DFT results

Formula  Theory  Remark  Result
hexagonal LiO (10-10) with a cubic MgO (100) overlayer  r2SCAN+rVV10  -  separation work 0.924 J/m2; shortest interfacial contact distance 1.79 Å; interfacial dipole 1.23 eV
monoclinic V2O5 (001) with an orthorhombic AlInN2 (010) [wurtzite (10-10)] overlayer  r2SCAN+rVV10  -  separation work 0.645 J/m2; shortest interfacial contact distance 2.27 Å; interfacial dipole -2.07 eV
rhombohedral Sb2Te3 (0001) with a rhombohedral Bi2Te2Se (0001) overlayer  r2SCAN+rVV10  -  separation work 0.32 J/m2; shortest interfacial contact distance 3.92 Å
tetragonal CuAlSe2 (103) with a monoclinic AlGa3N4 (010) [wurtzite (11-20)] overlayer  r2SCAN+rVV10  -  separation work 1.10 J/m2; shortest interfacial contact distance 1.86 Å; interfacial dipole -1.32 eV
P42/nmc HfO2(001) on I-4 Cu2ZnSnS4(001), fit 2  r2SCAN+rVV10  -  separation work 0.386 J/m2; shortest interfacial contact distance 2.04 Å
cubic GaSb (110) with an orthorhombic YCrO3 (100) overlayer  r2SCAN+rVV10  -  separation work 0.799 J/m2; shortest interfacial contact distance 1.84 Å; interfacial dipole -0.313 eV
cubic Cu2O (110) with a rhombohedral RbYS2 (10-14) overlayer  r2SCAN+rVV10  -  separation work 1.18 J/m2; shortest interfacial contact distance 2.10 Å; interfacial dipole -1.72 eV
Al3Sc (111) on SrF2 (110) (fluorite structure)  r2SCAN+rVV10  this method failed a lab check: a work of adhesion's change between two substrates  ideal work of separation (W_sep) 0.54 J/m2; min(W_sep, 2γ_metal) 0.54 J/m2; equilibrium contact angle 130 degrees
hexagonal SrAg5 (11-21) with a rhombohedral Ti2O3 (01-12) overlayer  r2SCAN+rVV10  -  separation work 1.32 J/m2; shortest interfacial contact distance 2.53 Å; ΔΦ (film relative to the substrate) -0.765 eV
Fm-3m Ag(111) on P63/mmc Ti2InN(0001)  r2SCAN+rVV10  -  separation work 3.24 J/m2; shortest interfacial contact distance 2.61 Å; ΔΦ (film relative to the substrate) -0.432 eV
R32 Ni3Se2(10-11) on Pnnm RuSb2(101)  r2SCAN+rVV10  this method failed a lab check: work of separation  separation work 1.29 J/m2
cubic YRh2 (100) with a tetragonal TiAl (001) overlayer, fit 2  r2SCAN+rVV10  -  separation work 4.55 J/m2; shortest interfacial contact distance 2.33 Å; ΔΦ (film relative to the substrate) 0.154 eV